Calculated properties

Si, complex formed by a substitutional Al atom and interstitial Ni (Al_Si–Niᵢ); r2SCAN; binding energy (positive if they attract) (Al_Si(-1) + Ni_i(0) → Al_Si–Ni_i(-1)) 0.11 eV